Calculated properties

Cd$_2$SeTe (space group #115)
functional: Stillinger-Weber (force field)
conventional cell volume: 122.9 Å³
number of formula units Z: 1
volume per atom: 30.73 Å³

MgZnTeSe (space group #160)
functional: HSE06+D3
conventional cell volume (hexagonal axes, 12 atoms): 318.5 Å³
volume per atom: 26.54 Å³

SrCu$_9$Zn$_2$ (space group #141)
functional: DFT-r2SCAN
conventional cell volume: 673.9 Å³
number of atoms in the cell: 48

Ta$_3$MoCo$_2$ (space group #42)
functional: DFT-r2SCAN
conventional cell volume: 358.3 Å³
number of atoms in the cell: 24
volume per atom: 14.93 Å³

ordered Cd$_{0.5}$Zn$_{0.5}$S (space group #8)
functional: BEEF-vdW
conventional cell volume: 373.5 Å³
number of atoms in the cell: 16

Cd$_3$Br$_4$Cl$_2$ (space group #2)
functional: MACE-MPA-0+D3(BJ) (machine-learned potential)
conventional cell volume: 248.2 Å³
number of atoms in the cell: 9
volume per atom: 27.58 Å³

Pb$_4$SnSe$_5$ (space group #166)
functional: DFT-PBE
conventional cell volume (hexagonal axes): 887.8 Å³
number of atoms in the cell: 30
volume per atom: 29.59 Å³

monoclinic BeZnHg4TeSe5 (space group Cm)
functional: DFT-r2SCAN
conventional cell volume: 642.7 Å³
number of formula units Z: 2

Sc$_4$As$_3$Se (space group #221)
functional: BEEF-vdW
conventional cell volume (8 atoms): 165.9 Å³

BaPd$_2$P$_4$ (space group #139)
functional: DFT-r2SCAN
conventional cell volume: 279.3 Å³
number of formula units Z: 2

Pd$_2$CoCuIn$_8$ (space group #89)
functional: DFT-PBE
conventional cell volume: 244.1 Å³
number of atoms in the cell: 12

InGaTeO$_6$ (space group #150)
functional: r2SCAN+rVV10
conventional cell volume (Z = 3): 303.8 Å³